Calculated properties

According to SevenNet-0 (machine-learned potential), Co5Al3 (space group Cmmm) has a formation energy per atom of -0.41 eV atom⁻¹.

According to PET-MAD-S 1.6 (machine-learned potential), Zr3TaSe8 (space group C2/m) (remark: doubtful: it includes the strain energy of another functional's geometry) has a formation energy per atom of -1.39 eV atom⁻¹.

At the MS-B86bl level, In5PBi2Sb2 (space group R3m) (remark: doubtful: it includes the strain energy of another functional's geometry) shows a formation energy per atom of -0.04 eV atom⁻¹.

At the r²SCAN level, ZnPtF6 (space group P-31c) shows a formation energy per atom of -1.95 eV atom⁻¹.

According to PBEsol, Nb3Pd (space group Pm-3n) has a formation energy per atom of -0.17 eV atom⁻¹.

At the r2SCAN+rVV10 level, barium arsenate (Ba3(AsO4)2) (space group R-3m) shows a formation energy per atom of -2.59 eV atom⁻¹. Experiment gives it a formation enthalpy of -2.727 eV/atom (298 K).

According to r²SCAN, Zr6RhGa2 (space group P-62m) has a formation energy per atom of -0.54 eV atom⁻¹.

At the r²SCAN level, CaRuO4 (space group I41/a) (remark: not the ground state) shows a formation energy per atom of -1.83 eV atom⁻¹.